DFT results

Calculations on Sr2NiZn6Ga (R-3m) with r²SCAN yield a ρλ along the worst axis of 25.2 ×10⁻¹⁶ Ω m². With r²SCAN, we obtain for orthorhombic GaZr<sub>6</sub>N<sub>4</sub> (Cmcm) a ρλ along the worst axis of 28.6 ×10⁻¹⁶ Ω m². Calculations on monoclinic Y<sub>4</sub>SnAsTe<sub>2</sub> (P2/m) with r2SCAN+rVV10 yield a ρλ along the worst axis of 31.3 ×10⁻¹⁶ Ω m². Calculations on SrAg4Zn2 (I4/mmm) with r²SCAN yield a ρλ along the worst axis of 15.0 ×10⁻¹⁶ Ω m². With r²SCAN, we obtain for YRu (P63/mmc) a ρλ along the worst axis of 41.4 ×10⁻¹⁶ Ω m². With r²SCAN, we obtain for tetragonal Pd<sub>4</sub>Cu<sub>3</sub>In (I4/mmm) a ρλ along the worst axis of 15.2 ×10⁻¹⁶ Ω m². With r²SCAN, we obtain for orthorhombic CaFe<sub>2</sub>PN (Cmcm) a ρλ along the worst axis of 294 ×10⁻¹⁶ Ω m². With r²SCAN, we obtain for PrRh4B4 (P42/nmc) a ρλ along the worst axis of 24.0 ×10⁻¹⁶ Ω m². Calculations on Ba2Zn3Al4Ge (P-4m2) with r²SCAN yield a ρλ along the worst axis of 45.3 ×10⁻¹⁶ Ω m². Calculations on hexagonal Y<sub>3</sub>RuIn<sub>5</sub> (P-62m) with r²SCAN yield a ρλ along the worst axis of 24.3 ×10⁻¹⁶ Ω m². With r²SCAN, we obtain for Mo15S19 (P63/m) a ρλ along the worst axis of 195 ×10⁻¹⁶ Ω m² and a degree of spin polarization of the current of 12 %. With r²SCAN, we obtain for trigonal ordered Ba<sub>0.5</sub>Ca<sub>0.5</sub>PdZn (P-3m1) a ρλ along the worst axis of 64.6 ×10⁻¹⁶ Ω m². Calculations on Pd8SnBi2 (Immm) with r²SCAN yield a ρλ along the worst axis of 21.3 ×10⁻¹⁶ Ω m². Calculations on rhombohedral Lu (R-3m) with r²SCAN yield a ρλ along the worst axis of 49.9 ×10⁻¹⁶ Ω m². Calculations on HfZr2C3 (C2/m) with r²SCAN yield a ρλ along the worst axis of 31.6 ×10⁻¹⁶ Ω m². With r²SCAN, we obtain for orthorhombic TaAl<sub>3</sub> (Pmmn) a ρλ along the worst axis of 483 ×10⁻¹⁶ Ω m². With r²SCAN, we obtain for YbHfRh2 (P4/mmm) a ρλ along the worst axis of 16.3 ×10⁻¹⁶ Ω m² and a degree of spin polarization of the current of 42 %. With r²SCAN, we obtain for monoclinic ScZr<sub>3</sub>N (P2<sub>1</sub>/c) a ρλ along the worst axis of 37.1 ×10⁻¹⁶ Ω m² and a degree of spin polarization of the current of -14 %. Calculations on Mg8PtZn2 (C2/m) with r²SCAN yield a ρλ along the worst axis of 16.7 ×10⁻¹⁶ Ω m². Calculations on orthorhombic TiMo (Cmmm) with r²SCAN yield a ρλ along the worst axis of 13.5 ×10⁻¹⁶ Ω m² and a degree of spin polarization of the current of 21 %. Calculations on rhombohedral RhCu<sub>8</sub>Zn<sub>6</sub> (R-3) with r²SCAN yield a ρλ along the worst axis of 12.5 ×10⁻¹⁶ Ω m². Calculations on orthorhombic AgSnGe<sub>2</sub>Se<sub>4</sub> (Fmm2) with r²SCAN yield a ρλ along the worst axis of 33.4 ×10⁻¹⁶ Ω m². With r²SCAN, we obtain for hexagonal BaPdAu (P-6m2) a ρλ along the worst axis of 62.6 ×10⁻¹⁶ Ω m². Calculations on monoclinic Y<sub>2</sub>Mo<sub>3</sub>Si<sub>4</sub> (P2<sub>1</sub>/c) with r²SCAN yield a ρλ along the worst axis of 61.6 ×10⁻¹⁶ Ω m². Calculations on monoclinic Ba<sub>6</sub>P<sub>2</sub>SBr<sub>2</sub> (C2/m) with r2SCAN+rVV10 yield a ρλ along the worst axis of 73.0 ×10⁻¹⁶ Ω m² and a degree of spin polarization of the current of -6 %. Calculations on Co2PS3 (P21) with r²SCAN yield a ρλ along the worst axis of 110 ×10⁻¹⁶ Ω m² and a degree of spin polarization of the current of 100 %. With r²SCAN, we obtain for YGa6 (P4/nbm) a ρλ along the worst axis of 52.4 ×10⁻¹⁶ Ω m². With r²SCAN, we obtain for orthorhombic NiPd<sub>4</sub>Au<sub>2</sub> (Cmmm) a ρλ along the worst axis of 16.6 ×10⁻¹⁶ Ω m². Calculations on orthorhombic Mg<sub>2</sub>Co<sub>3</sub>Ga<sub>4</sub> (Fmmm) with r²SCAN yield a ρλ along the worst axis of 27.6 ×10⁻¹⁶ Ω m². Calculations on Zr2Ni2Pd (P4/mbm) with r²SCAN yield a ρλ along the worst axis of 19.2 ×10⁻¹⁶ Ω m². Calculations on rhombohedral YRh<sub>4</sub>Sn<sub>3</sub> (R-3m) with r²SCAN yield a ρλ along the worst axis of 27.5 ×10⁻¹⁶ Ω m². With r²SCAN, we obtain for Sc3ZrAs4 (Cmmm) a ρλ along the worst axis of 22.9 ×10⁻¹⁶ Ω m².